DFT results

Crystal	System	Method	MLFF-predicted migration energy Em for 3D diffusion of H_i [eV]
M'-gadolinium orthotantalate	ion: H, by: interstitial, directions: 3	a learned potential (on structures that it relaxed and DFT didn't)	1.059